Q: What does hybrid DFT (HSE06) give for orthorhombic P4ON6 (space group Pnnm, no. 58)?
A: The computed band gap is 6.02 eV.

Task: estimate the r²SCAN+rVV10 result for monoclinic Rb3TlCe2Se6 (space group C2/m, no. 12).
Answer: distance to the next valence band 0.65 eV

Task: estimate the DFT (r2SCAN) result for monoclinic Sr2Ru2Si2C (space group C2/m, no. 12).
Answer: states at the Fermi level 0.28 per eV per atom

Q: What does DFT (PBEsol) give for tetragonal ZrRuAu2 (space group P4/mmm, no. 123)?
A: The resistivity times mean free path, ρλ (mean over directions) is 47.27 10⁻¹⁶ Ω m², the resistivity times mean free path, ρλ (in the basal plane) is 47.43 10⁻¹⁶ Ω m², the resistivity times mean free path, ρλ (along c) is 46.97 10⁻¹⁶ Ω m², the Poisson's ratio (Hill average) is 0.322, the longitudinal speed of sound in a polycrystal is 4.603 km/s and the transverse speed of sound in a polycrystal is 2.357 km/s.

Task: estimate the DFT (r2SCAN) result for tetragonal MgAgGa (space group I4mm, no. 107).
Answer: resistivity times mean free path along worst axis 40.1 ×10⁻¹⁶ Ω m²

Task: estimate the PET-OMat-S (machine-learned potential) result for monoclinic Cd2HgMgTe4 (space group Cm, no. 8).
Answer: bulk modulus 34 GPa

Q: What does DFT (r2SCAN) give for a neutral Co vacancy in ZrCo3Si2 (space group P6/mmm) (36-atom cell)?
A: The density of states within about 0.4 eV of the Fermi level is 0.612 states/eV per atom.

Q: What does r²SCAN+rVV10 with HSE06 band edges give for In_Sn in monoclinic TiSnO3 (space group P21/m, no. 11) (in the growth that favours it most)?
A: The formation energy with Fermi level at valence band top (charge +1) is -0.20 eV, the formation energy with Fermi level at valence band top (charge 0) is 0.97 eV and the formation energy with Fermi level at valence band top (charge -1) is 2.23 eV.

Q: What does HSE06 + spin-orbit coupling give for electrons as charge carriers in orthorhombic thallium dihydrogen phosphite (space group Pna21, no. 33)?
A: The Seebeck coefficient at 600 K (doping 1e+18 per cm³) is -564 μV/K, the Seebeck coefficient at 600 K (doping 1e+19 per cm³) is -367 μV/K, the Seebeck coefficient at 600 K (doping 1e+20 per cm³) is -181 μV/K and the Seebeck coefficient at 600 K (doping 1e+21 per cm³) is -51 μV/K.

Task: estimate the DFT (r2SCAN) result for orthorhombic LaMn6Ge6 (space group Cmmm, no. 65).
Answer: bulk modulus 72 GPa

Task: estimate the hybrid DFT (HSE06) result for holes in NaCl-type neodymium nitride.
Answer: Seebeck coefficient at 900 K (doping 1e+18 per cm³) -33 μV/K, Seebeck coefficient at 900 K (doping 1e+19 per cm³) 388 μV/K, Seebeck coefficient at 900 K (doping 1e+20 per cm³) 346 μV/K and Seebeck coefficient at 900 K (doping 1e+21 per cm³) 181 μV/K

Task: estimate the hybrid DFT (HSE06) result for monoclinic terbium oxyhydroxide (space group P21/m, no. 11) (remark: 4f levels left out).
Answer: computed least direct gap 5.69 eV